PET-OMat-S (machine-learned potential) predicts that TiRu₃Al₂ (space group #164) has a volume of the unit cell (6 atoms) of 83.64 Å³.
PBE gives Ba₃CaMg₂B₃O₉F₃ (space group #146) a volume of the unit cell (hexagonal axes) of 912.7 Å³, a number of atoms in the cell of 63 and a volume per atom of 14.49 Å³.
r2SCAN predicts that NaZr2TiF11 (space group C2/m) has a volume of the unit cell of 440.1 Å³ and a number of formula units Z of 2.
r2SCAN predicts that KGaPH (space group #156) has a volume of the unit cell of 79.64 Å³, a number of atoms in the cell of 4 and a volume per atom of 19.91 Å³.
r2SCAN predicts that LaCu₅P₃ (space group #63) has a volume of the unit cell (36 atoms) of 537.1 Å³ and a volume per atom of 14.92 Å³.
rVV10 predicts that C₄H₁₀O (space group #1) (remark: doubtful) has a volume of the unit cell (30 atoms) of 222.6 Å³.
r2SCAN gives HfAuZn11 (space group C2/m) a volume of the unit cell of 387.1 Å³ and a number of formula units Z of 2.
r²SCAN+rVV10 predicts that LaZnSnAs (space group #139) has a volume of the unit cell (16 atoms) of 379.4 Å³.
PBE gives LiGdO₂ (space group #166) a volume of the unit cell (hexagonal axes, Z = 3) of 155.8 Å³ and a volume per atom of 12.98 Å³.
HSE06 gives PdPt (space group #12) a volume of the unit cell of 119.6 Å³ and a number of atoms in the cell of 8.
MACE-MPA-0 (machine-learned potential) predicts that Ir₈Pt (space group #139) has a volume of the unit cell (18 atoms) of 260.0 Å³ and a volume per atom of 14.44 Å³.
PET-OMat-S (machine-learned potential) gives FeCo5Pd (space group R3m) a volume of the unit cell (hexagonal axes) of 246.9 Å³ and a number of formula units Z of 3.
PET-OMat-S (machine-learned potential) predicts that RbCaSbBr6 (space group P-31c) has a volume of the unit cell (Z = 2) of 740.8 Å³.
r2SCAN gives U₄Zr₅C₉ (space group #139) a volume of the unit cell (36 atoms) of 508.0 Å³ and a volume per atom of 14.11 Å³.
PBEsol predicts that Ti₄PbC₃ (space group #194) has a volume of the unit cell (16 atoms) of 199.8 Å³ and a volume per atom of 12.49 Å³.
HSE06 predicts that LaCdGa (space group #194) has a volume of the unit cell of 154.8 Å³ and a number of formula units Z of 2.
MS2 gives Ba₄Nb₂O₉ (space group #13) a volume of the unit cell of 513.3 Å³ and a number of formula units Z of 2.
HSE06 predicts that CsGeBiCl₆ (space group #149) has a volume of the unit cell of 335.5 Å³ and a number of atoms in the cell of 9.
r2SCAN gives TaMoW8 (space group P-1) a volume of the unit cell of 160.5 Å³, a number of formula units Z of 1 and a volume per atom of 16.05 Å³.
r2SCAN predicts that perovskite CaOsO₃ has a volume of the unit cell of 229.6 Å³ and a number of formula units Z of 4.
r2SCAN predicts that In2AlGaS4 (space group I-42m) has a volume of the unit cell of 366.2 Å³ and a number of formula units Z of 2.
r2SCAN gives Zr3TiZn8 (space group R3m) a volume of the unit cell (hexagonal axes) of 579.1 Å³, a number of formula units Z of 3 and a volume per atom of 16.09 Å³.
r2SCAN predicts that CaInGa₃ (space group #31) has a volume of the unit cell (10 atoms) of 221.5 Å³.
r²SCAN+D3(BJ) gives LaAuAs (space group #194) a volume of the unit cell of 140.7 Å³, a number of formula units Z of 2 and a volume per atom of 23.45 Å³.